* double perovskite La2MgGeO6: r2SCAN, harmonic upper-to-lower edge frequency ratio of the lowest phonon band gap (r2SCAN, 1 if no gap) 1.07, zero-point energy (r2SCAN) 63.4 meV atom⁻¹, S_vib(298 K, r2SCAN) 203 J/(mol K)
* calcium palladium phosphide Ca2Pd6P3 (P-62m): r2SCAN, harmonic upper-to-lower edge frequency ratio of the lowest phonon band gap (r2SCAN, 1 if no gap) 1.14, zero-point energy (r2SCAN) 33.3 meV atom⁻¹, S_vib(298 K, r2SCAN) 359 J/(mol K)
* nickel silicide Ni5Si3 (P6_3/mcm): r2SCAN, harmonic upper-to-lower edge frequency ratio of the lowest phonon band gap (r2SCAN, 1 if no gap) 1.02, zero-point energy (r2SCAN) 44.0 meV atom⁻¹, S_vib(298 K, r2SCAN) 214.4 J/(mol K)
* B20 RhGe (P213): r2SCAN, harmonic upper-to-lower edge frequency ratio of the lowest phonon band gap (r2SCAN, 1 if no gap) 1.12, zero-point energy (r2SCAN) 30.8 meV atom⁻¹, S_vib(298 K, r2SCAN) 67.8 J/(mol K)
* BiBO3 (P2_1/c): r2SCAN, harmonic upper-to-lower edge frequency ratio of the lowest phonon band gap (r2SCAN, 1 if no gap) 1.26, zero-point energy (r2SCAN) 87.8 meV atom⁻¹, S_vib(298 K, r2SCAN) 103.5 J/(mol K)
* sodium silver aluminum fluoride NaAgAl2F8 (Amm2): r2SCAN, harmonic upper-to-lower edge frequency ratio of the lowest phonon band gap (r2SCAN, 1 if no gap) 1, zero-point energy (r2SCAN) 58.4 meV atom⁻¹, S_vib(298 K, r2SCAN) 272 J/(mol K)
* Sr2Ca2Sb2O (I4/mmm): r2SCAN, harmonic upper-to-lower edge frequency ratio of the lowest phonon band gap (r2SCAN, 1 if no gap) 1, zero-point energy (r2SCAN) 28.6 meV atom⁻¹, S_vib(298 K, r2SCAN) 254.1 J/(mol K)
* samarium silver germanide SmAg2Ge2 (I4/mmm): r2SCAN, harmonic upper-to-lower edge frequency ratio of the lowest phonon band gap (r2SCAN, 1 if no gap) 1.15, zero-point energy (r2SCAN) 22.8 meV atom⁻¹, S_vib(298 K, r2SCAN) 207.0 J/(mol K)